Simulation summary

[PET-OMat-S (machine-learned potential)] Pt2CaBP (I4mm, #107): lowest optical phonon at the zone centre (negative if imaginary) = 38.60 cm⁻¹
[DFT-r2SCAN] In2PtPd (P4/mmm, #123): unscreened plasma energy of free electrons = 7.59 eV, least unscreened plasma energy over polarisations = 7.45 eV, lowest plasmon = 11.52 eV, plasmonic quality −ε1/ε2 at 633 nm = 0.38, sunlight absorbed by an opaque piece = 31 %, daylight through a 10 nm film = 37 %
[DFT-HSE06] MnN2Se2 (P-3m1, #164), (0001)-plane biaxial strain: +3%, cell clamped out of plane: largest spin moment on one atom = 3.768 μB
[DFT-r2SCAN] Tb6IrSe5 (C2/m), (10-1) surface: surface energy = 0.75 J/m2
[r²SCAN+U] CuAs2O6 (C2/m, #12): shear modulus = 46 GPa, Young's modulus = 126 GPa
[DFT-r2SCAN] Ga3Nb2Hf3 (P63/mcm, #193): states at Fermi level with spin-orbit coupling = 0.37 per eV per atom
[DFT-r2SCAN] LiZnPO4·H2O (Pna21): isochoric specific heat at 298 K = 0.825 J/(g K)
[r²SCAN+rVV10] Cd2Ba3P4 (C2/m, #12): free path beyond which half of the heat is carried at 300 K by the Boltzmann equation in r2SCAN = 26.5 nm, share of the heat-carrying phonons' scattering that is by four-phonon collisions at 300 K by the Boltzmann equation in r2SCAN = 8.6 %
[r²SCAN with HSE06 band edges] olivine magnesium orthogermanate, germanium self-interstitial: transition level above valence band (+3/+2) = 1.93 eV, transition level below conduction band (+3/+2) = 3.55 eV, transition level above valence band (+2/0) = 4.21 eV, transition level below conduction band (+2/0) = 1.26 eV
[r²SCAN with HSE06 band edges] Mg3TeO6 (R-3), Mg vacancy: zero phonon line (electron capture at charge -1) = 2.63 eV, relaxation energy (electron capture at charge -1) = 1.44 eV, mean phonon energy (electron capture at charge -1) = 58 meV, lower bound on the Huang Rhys factor (electron capture at charge -1) = 24.9, classical barrier to nonradiative capture (electron capture at charge -1) = 0.25 eV, emission peak if radiative (electron capture at charge -1) = 1.19 eV
[DFT-r2SCAN] PbGeO3 (Pm-3m): bulk over shear modulus = 1.61, longitudinal sound speed = 6.06 km/s, transverse sound speed = 3.53 km/s, mean sound speed = 3.92 km/s, Debye temperature = 519 K, minimum lattice thermal conductivity = 1.4 W/(m K)
[DFT-r2SCAN] Al5Mg3 (P63/mmc, #194): unscreened plasma energy of free electrons = 5.11 eV, lowest plasmon = 13.65 eV, plasmonic quality −ε1/ε2 at 633 nm = 1.5, sunlight absorbed by an opaque piece = 16 %, daylight through a 10 nm film = 12 %, width of hyperbolic range = 0.00 eV
[DFT-HSE06] PdGeSeS2 (C2/m), S vacancy, site 4i at 0.13 0 0.96: transition level above valence band (+2/0) = 0.46 eV, transition level below conduction band (+2/0) = 1.58 eV, transition level above valence band (0/-1) = 1.39 eV, transition level below conduction band (0/-1) = 0.65 eV, transition level above valence band (-1/-2) = 1.79 eV, transition level below conduction band (-1/-2) = 0.25 eV
[r²SCAN+rVV10 shifted to the HSE06 gap] C8H6Br2O4 (P21/c): calculated onset above band gap = 0.19 eV, onset of direct absorption at 10 per μm = 2.92 eV, direct absorption at 589 nm = 0.00 per μm, efficiency of an ideal solar cell 0.5 μm thick by direct absorption = 13.7 %
[DFT-r2SCAN] Na3BO3 (P21/c): density = 2.54 g/cm³, energy above competing phases = -73 meV/atom, cohesive energy = 4.70 eV/atom
[r²SCAN+rVV10] tetragonal Hf3Te2 (001)/body-centered cubic Mo (110) stack: work of separation = 1.78 J/m², shortest distance across = 2.71 Å, contact potential = -0.551 eV
[DFT-r2SCAN] CdCu2Pr2 (C2/m, #12): colour CIELAB (L*) = 78, colour CIELAB (a*) = 2, colour CIELAB (b*) = 10, colour CIELAB (C*) = 10
[DFT-r2SCAN] Rh6Mg5Ge (Immm, #71): mean Bader charge (Mg) = 1.59 e, mean Bader charge (Rh) = -1.37 e, mean Bader charge (Ge) = 0.29 e
[r²SCAN+rVV10] I-42d CuAlS2(110) on Ia-3 Y2O3(110): work of separation = 1.77 J/m², shortest distance across = 1.75 Å, interface dipole = 3.41 eV
[r²SCAN+rVV10] PdK2Br4Cl2 (C2/m, #12): electrons per atom (filled shells, Cl 3p) = 5.5, band centre from the valence band top (filled shells, Cl 3p) = -2.03 eV
[DFT-r2SCAN] Sr2In3 (Fdd2): colour CIELAB (L*) = 83, colour CIELAB (a*) = 0.00, colour CIELAB (b*) = 10, colour CIELAB (C*) = 10
[DFT-r2SCAN] RhV15 (Pm-3m, #221): unscreened plasma energy of free electrons = 6.11 eV, lowest plasmon = 10.45 eV, plasmonic quality −ε1/ε2 at 633 nm = 0.02, sunlight absorbed by an opaque piece = 36 %, daylight through a 10 nm film = 19 %, mean interband ε2 from 800 to 2500 nm = 30
[DFT-r2SCAN] Pt2CoCr (P4/mmm, #123): lowest optical phonon at the zone centre (negative if imaginary) = 108.6 cm⁻¹
[DFT-r2SCAN] Sn2PdMg8 (Immm, #71): plasma frequency = 4.37 eV, rms Fermi velocity = 7.35 ×10⁵ m/s, resistivity times mean free path = 20.1 ×10⁻¹⁶ Ω m², lowest plasma frequency = 3.65 eV, highest plasma frequency = 5.20 eV, resistivity times mean free path along best axis = 15.2 ×10⁻¹⁶ Ω m²
[DFT-r2SCAN] W4Nb4Ta (I4/mmm, #139): states at the Fermi level = 0.71 per eV per atom
[DFT-r2SCAN] PtCaF5 (C2/c, #15): mean Bader charge (Ca) = 1.72 e, mean Bader charge (Pt) = 1.68 e, mean Bader charge (F) = -0.68 e
[DFT (LDA)] ordered In0.25Ga0.75As (Pmm2, #25), ε_biax = +0.5% in the (010) plane: energy relative to the unstrained cell = 0.546 meV/atom, mean in-plane stress, positive in tension = 0.719 GPa
[DFT-r2SCAN] RhHfGe (Pnma, #62): interband ε2 (0.5 eV) = 21, interband ε2 (0.75 eV) = 16, interband ε2 (1 eV) = 21, interband ε2 (1.25 eV) = 29, interband ε2 (1.5 eV) = 26, interband ε2 (2 eV) = 22
[DFT-r2SCAN] WNbTa2 (P4/mmm, #123): reflectance (450 nm) = 49 %, reflectance (550 nm) = 48 %, reflectance (633 nm) = 53 %, reflectance (650 nm) = 55 %
[DFT-r2SCAN] RhGaLi4O6 (C2, #5): field gradient Vzz (Ga) = 0.82 ×10²¹ V/m², field gradient's asymmetry (Ga) = 0.44, quadrupole coupling size (Ga) = 3.39 MHz, highest NQR line (Ga) = 1.75 MHz, field gradient Vzz (Rh) = -5.06 ×10²¹ V/m², field gradient's asymmetry (Rh) = 0.33
[DFT-r2SCAN] ZrBaSe2 (P63/mmc, #194): volume = 26.3 Å³/atom
[r²SCAN+rVV10] N (P42/mnm): electron mass (in the ab plane) = 1.1 m_e, electron mass (along c) = 2.5 m_e